Simulation summary

CN3Ti4 in P2/c, monoclinic
functional: r2SCAN
N(EF): 0.32 per eV per atom

Ta5VW2 in I4/mmm, tetragonal
functional: r2SCAN
N(EF): 0.97 per eV per atom

Ag4ScSn in P6/mmm, hexagonal
functional: r2SCAN
N(EF): 0.33 per eV per atom

Ca2Ni in Cmcm, orthorhombic
functional: r2SCAN
N(EF): 0.60 per eV per atom

AlCuNiZn in P4mm, tetragonal
functional: r2SCAN
N(EF): 0.32 per eV per atom

BaIn3Sn in Cmcm, orthorhombic
functional: r2SCAN
N(EF): 0.27 per eV per atom

B6CrMg2 in Pbam, orthorhombic
functional: r2SCAN
N(EF): 0.084 per eV per atom

Ge2NiSr in R-3m, rhombohedral
functional: r2SCAN
N(EF): 0.30 per eV per atom

Ba12Sr6Ca in R-3
functional: r2SCAN
N(EF): 1.07 per eV per atom

Ag5Hf in C2/m, monoclinic
functional: r2SCAN
N(EF): 0.46 per eV per atom

AuGa2LaPd in P4/nmm, tetragonal
functional: r2SCAN
N(EF): 0.52 per eV per atom

P7Rh12Zr2 in P-3, trigonal
functional: r2SCAN
N(EF): 0.65 per eV per atom

IrLa2Te in R-3m, rhombohedral
functional: r²SCAN+rVV10
N(EF): 0.62 per eV per atom

HoMn6Sn6 in P6/mmm, hexagonal
functional: r2SCAN
N(EF): 0.52 per eV per atom

Rh5SnAs in P4/mmm
functional: r2SCAN
N(EF): 0.89 per eV per atom

BiCa4Pt in C2/c, monoclinic
functional: r2SCAN
N(EF): 0.60 per eV per atom